LiTl3Ga2I6 in C2/m by r2SCAN+rVV10 → convex hull distance ΔE_hull 80 meV/atom, E_coh 2.61 eV per atom, calculated density 5.75 g/cc, energy of formation including the spin-orbit interaction -0.611 eV per atom
tetragonal Pd5AlSb in No. 123 by r²SCAN → absorptive part ε_2 of the interband dielectric function averaged from 800 to 2500 nm 46
phenakite-type Be2GeO4 by HSE06 → calculated direct gap E_g^dir 6.22 eV
monoclinic Ag2Cr2AsS6 in No. 12 by HSE06 → optical permittivity ε_opt 8.14, refractive index (RI) 2.85, optical anisotropy Δn 0.446, reflectivity below the band gap 0.231, α_el 37.9 Å³ per formula unit
monoclinic SrCaY2Se4 in No. 10 by r2SCAN+rVV10 → elastic modulus c46 22.7 GPa
hexagonal TbPdAl by r²SCAN → Tb-5d N(E_F) per eV per Tb atom 0.81, Pd-4d N(E_F) per eV per Pd atom 0.19, Al-3p N(E_F) per eV per Al atom 0.63
orthorhombic Ti2PtSi2 in No. 71 by PBEsol → lowest zone-centre optic mode frequency (negative when imaginary) 131.3 cm^-1, electron-phonon coupling constant λ 0.376, electron mean free path λ (300 K) 4.575 nm
tetragonal Hf4V5 in No. 139 by r2SCAN+D3(BJ) → D(E) averaged from about 0.2 eV below to about 0.2 eV above E_F 1.105 states/eV per atom, spin polarization around the Fermi energy -34.92 %, largest atomic spin magnetic moment 2.007 Bohr magnetons